{"formula": "Ba₃N₂NiO", "sg": "P4/mmm", "xc": "DFT (r2SCAN)", "isochoric heat capacity (50 K) [J/(mol K)]": 58.8, "isochoric heat capacity (100 K) [J/(mol K)]": 107.8, "isochoric heat capacity (200 K) [J/(mol K)]": 142.8, "isochoric heat capacity (298 K) [J/(mol K)]": 156.1, "isochoric heat capacity (600 K) [J/(mol K)]": 168.7, "isochoric heat capacity (1000 K) [J/(mol K)]": 172.2}
{"formula": "ordered Ba₀.₅Sr₀.₅AgAs", "sg": "P3̄m1", "xc": "DFT-PBEsol", "entropy at 298.15 K [J/(mol K)]": 130.17}
{"formula": "Ca₄Si₇Zn", "sg": "P6̄m2", "xc": "r²SCAN, harmonic, at constant volume", "harmonic heat capacity at 298 K by r2SCAN [J/(mol K)]": 269}
{"formula": "HfN₂Sc₂", "sg": "R3̄m", "xc": "DFT (r2SCAN)", "energy above hull [meV/atom]": 81, "cohesive energy [eV/atom]": 6.48, "states at Fermi level [per eV per atom]": 0.37, "unenhanced Sommerfeld coefficient [mJ/(mol K²)]": 4.35, "density [g/cm³]": 6.95, "formation energy with spin-orbit coupling [eV/atom]": -1.676}
{"formula": "F₅FeK₂", "sg": "Pnma", "xc": "r²SCAN+U", "isochoric heat capacity (50 K) [J/(mol K)]": 49.6, "isochoric heat capacity (100 K) [J/(mol K)]": 104.8, "isochoric heat capacity (200 K) [J/(mol K)]": 156.0, "isochoric heat capacity (298 K) [J/(mol K)]": 176.0, "isochoric heat capacity (600 K) [J/(mol K)]": 192.8, "isochoric heat capacity (1000 K) [J/(mol K)]": 196.8}
{"formula": "CuZr2Se4", "sg": "Fd-3m", "xc": "DFT (r2SCAN)", "energy above hull [meV/atom]": 54, "cohesive energy [eV/atom]": 4.92, "states at Fermi level [per eV per atom]": 0.46, "unenhanced Sommerfeld coefficient [mJ/(mol K²)]": 7.63, "density [g/cm³]": 5.76}
{"formula": "ordered Ba₂.₅Sr₁.₅Au", "sg": "Ibam", "xc": "DFT (r2SCAN)", "energy above hull [meV/atom]": 18, "cohesive energy [eV/atom]": 2.58, "states at Fermi level [per eV per atom]": 0.79, "unenhanced Sommerfeld coefficient [mJ/(mol K²)]": 9.30, "density [g/cm³]": 4.19, "formation energy with spin-orbit coupling [eV/atom]": -0.343}
{"formula": "IrNi₂Y₂", "sg": "C2/c", "xc": "DFT (r2SCAN)", "energy above hull [meV/atom]": 38, "cohesive energy [eV/atom]": 5.48, "states at Fermi level [per eV per atom]": 0.62, "unenhanced Sommerfeld coefficient [mJ/(mol K²)]": 7.25, "density [g/cm³]": 9.06, "formation energy with spin-orbit coupling [eV/atom]": -0.549}
{"formula": "IrO₆W", "sg": "P2₁/c", "xc": "DFT (r2SCAN)", "vibrational entropy (50 K) [J/(mol K)]": 9.6, "vibrational entropy (100 K) [J/(mol K)]": 34.4, "vibrational entropy (200 K) [J/(mol K)]": 92.8, "vibrational entropy (298 K) [J/(mol K)]": 145.6, "vibrational entropy (600 K) [J/(mol K)]": 261.6, "vibrational entropy (1000 K) [J/(mol K)]": 357.6}
{"formula": "Hf₂In₃Sc", "sg": "P4/mmm", "xc": "DFT (r2SCAN)", "energy above hull [meV/atom]": 1, "cohesive energy [eV/atom]": 4.35, "states at Fermi level [per eV per atom]": 0.51, "unenhanced Sommerfeld coefficient [mJ/(mol K²)]": 7.14, "density [g/cm³]": 9.57, "formation energy with spin-orbit coupling [eV/atom]": -0.359}
{"formula": "As₃Co₂La", "sg": "Pbcm", "xc": "PET-OMat, harmonic, on a structure that the potential relaxed and DFT didn't", "ratio of the lowest phonon gap's upper edge to its lower (1 if there is no gap) by a learned potential": 1, "zero-point energy by a learned potential [meV per atom]": 29.6, "vibrational entropy at 298 K by a learned potential [J/(mol K)]": 205.8}
{"formula": "BCoNSc", "sg": "P4/nmm", "xc": "PBEsol+DMFT", "electronic heat capacity coefficient γ [mJ/(mol K²)]": 3.316}
{"formula": "BaNiO₆Te", "sg": "P312", "xc": "r²SCAN+U, harmonic, at constant volume", "harmonic heat capacity at 298 K by r2SCAN+U [J/(mol K)]": 163.8}
{"formula": "Ag₃GaGe₄Sr₂", "sg": "P4̄m2", "xc": "DFT (r2SCAN)", "energy above hull [meV/atom]": 63, "cohesive energy [eV/atom]": 3.37, "states at Fermi level [per eV per atom]": 0.30, "unenhanced Sommerfeld coefficient [mJ/(mol K²)]": 7.1, "density [g/cm³]": 6.62}
{"formula": "Ru3Si", "sg": "Fm-3m", "xc": "PBEsol+DMFT", "electronic heat capacity coefficient γ [mJ/(mol K²)]": 30.872}
{"formula": "CuIr₂Mg₃", "sg": "Cmmm", "xc": "DFT (r2SCAN)", "energy above hull [meV/atom]": 39, "cohesive energy [eV/atom]": 4.17, "states at Fermi level [per eV per atom]": 0.22, "unenhanced Sommerfeld coefficient [mJ/(mol K²)]": 3.12, "density [g/cm³]": 9.76, "formation energy with spin-orbit coupling [eV/atom]": -0.269}
{"formula": "K3Na3Bi2", "sg": "P-4m2", "xc": "r²SCAN+rVV10, quasi-harmonic to first order, at constant pressure, with the electrons' part, if any", "heat capacity at constant pressure at 300 K by r2SCAN [J/(mol K)]": 206.4}
{"formula": "Ge-Te-Se-Sn glass (29 at.% Te, 21 at.% Se and 13 at.% Sn, balance Ge)", "xc": "r²SCAN+rVV10", "remark": "a learned potential made the glass", "vibrational entropy at 300 K [k_B per atom]": 5.38, "zero-point energy [meV/atom]": 21.9}
{"formula": "Ag₄Al₃La₂Sn", "sg": "P4̄m2", "xc": "DFT (r2SCAN)", "energy above hull [meV/atom]": 83, "cohesive energy [eV/atom]": 3.72, "states at Fermi level [per eV per atom]": 0.53, "unenhanced Sommerfeld coefficient [mJ/(mol K²)]": 12.4, "density [g/cm³]": 6.82, "formation energy with spin-orbit coupling [eV/atom]": -0.389}
{"formula": "CuGeNb", "sg": "I4/mmm", "xc": "DFT (r2SCAN)", "energy above hull [meV/atom]": 14, "cohesive energy [eV/atom]": 5.07, "states at Fermi level [per eV per atom]": 0.23, "unenhanced Sommerfeld coefficient [mJ/(mol K²)]": 1.59, "density [g/cm³]": 8.60}
{"formula": "CoNi₂Zn(112̄0) slab", "sg": "R3̄m", "case": "film 5.0 angstroms in thickness", "xc": "PBEsol+DMFT", "electronic heat capacity coefficient γ [mJ/(mol K²)]": 99.92}
{"formula": "Ti2Pd9In", "sg": "P4/mmm", "xc": "DFT (r2SCAN)", "energy above hull [meV/atom]": 0.0, "cohesive energy [eV/atom]": 4.68, "states at Fermi level [per eV per atom]": 0.30, "unenhanced Sommerfeld coefficient [mJ/(mol K²)]": 8.5, "density [g/cm³]": 10.66}
{"formula": "LaPd₄Sn₆", "case": "(001)-oriented slab, with a thickness of about 10 Å, orientation given in the ordered crystal's own axes", "xc": "PBEsol+DMFT", "electronic heat capacity coefficient γ [mJ/(mol K²)]": 10.70}
{"formula": "YSc2Au3", "sg": "P4/mmm", "xc": "DFT (r2SCAN)", "energy above hull [meV/atom]": 20, "cohesive energy [eV/atom]": 4.61, "states at Fermi level [per eV per atom]": 0.60, "unenhanced Sommerfeld coefficient [mJ/(mol K²)]": 8.40, "density [g/cm³]": 10.38, "formation energy with spin-orbit coupling [eV/atom]": -0.905}
{"formula": "Mo₅P₄", "sg": "I4/m", "xc": "DFT (r2SCAN)", "energy above hull [meV/atom]": 56, "cohesive energy [eV/atom]": 5.21, "states at Fermi level [per eV per atom]": 0.36, "unenhanced Sommerfeld coefficient [mJ/(mol K²)]": 7.56, "density [g/cm³]": 7.13}
{"formula": "ZrCoPdZn", "sg": "F-43m", "xc": "DFT (r2SCAN)", "energy above hull [meV/atom]": 38, "cohesive energy [eV/atom]": 4.44, "states at Fermi level [per eV per atom]": 0.37, "unenhanced Sommerfeld coefficient [mJ/(mol K²)]": 3.52, "density [g/cm³]": 8.75}
{"formula": "AlHf₅Mn₄", "sg": "P4/mmm", "xc": "DFT (r2SCAN)", "energy above hull [meV/atom]": 117, "cohesive energy [eV/atom]": 4.93, "states at Fermi level [per eV per atom]": 0.68, "unenhanced Sommerfeld coefficient [mJ/(mol K²)]": 15.9, "density [g/cm³]": 11.2, "formation energy with spin-orbit coupling [eV/atom]": -0.113}
{"formula": "TaNi4Al3", "sg": "R-3m", "xc": "r²SCAN, harmonic", "ratio of the lowest phonon gap's upper edge to its lower (1 if there is no gap) by r2SCAN": 1.29, "zero-point energy by r2SCAN [meV per atom]": 38.1, "vibrational entropy at 298 K by r2SCAN [J/(mol K)]": 234.4}
{"formula": "Cs3Cr2Br9", "sg": "P63/mmc", "xc": "r²SCAN+U+rVV10", "vibrational entropy (50 K) [J/(mol K)]": 132, "vibrational entropy (100 K) [J/(mol K)]": 294, "vibrational entropy (200 K) [J/(mol K)]": 504, "vibrational entropy (298 K) [J/(mol K)]": 637, "vibrational entropy (600 K) [J/(mol K)]": 876, "vibrational entropy (1000 K) [J/(mol K)]": 1054}
{"formula": "WC-type NNb", "case": "ε_biax = -2% in the (101̄0) plane", "xc": "PBEsol+DMFT", "electronic heat capacity coefficient γ [mJ/(mol K²)]": 0.420, "experimental value": "unstrained NNb (phase not stated): Sommerfeld coefficient = 2.6 mJ/(mol K²) (low-temperature specific heat)"}
{"formula": "MoNbTi", "sg": "I4mm", "xc": "DFT (r2SCAN)", "energy above hull [meV/atom]": 39, "cohesive energy [eV/atom]": 5.64, "states at Fermi level [per eV per atom]": 1.35, "unenhanced Sommerfeld coefficient [mJ/(mol K²)]": 9.54, "density [g/cm³]": 7.84}
{"formula": "O₆PtSr₂Ti", "sg": "P2₁/c", "xc": "DFT (r2SCAN)", "isochoric heat capacity (50 K) [J/(mol K)]": 34, "isochoric heat capacity (100 K) [J/(mol K)]": 92, "isochoric heat capacity (200 K) [J/(mol K)]": 164, "isochoric heat capacity (298 K) [J/(mol K)]": 199, "isochoric heat capacity (600 K) [J/(mol K)]": 233, "isochoric heat capacity (1000 K) [J/(mol K)]": 243}